First-principles data

At the rev-vdW-DF2 level, Sn2CdZnSe4 in I-42m shows a volume of the conventional unit cell (16 atoms) of 505.4 Å³.

At the DFT (PBEsol) level, InGaAl2B2Sb6 in P1, No. 1 shows a volume of the conventional unit cell of 308.4 Å³ and a number of formula units Z of 1.

According to PBE+D3(BJ), BiSb3S6 in R3m has a volume of the conventional unit cell (hexagonal axes) of 720.9 Å³, a number of atoms in the cell of 30 and a volume per atom of 24.03 Å³.

At the B3LYP level, monoclinic potassium lutetium tungstate shows a volume of the conventional unit cell (Z = 4) of 643.7 Å³.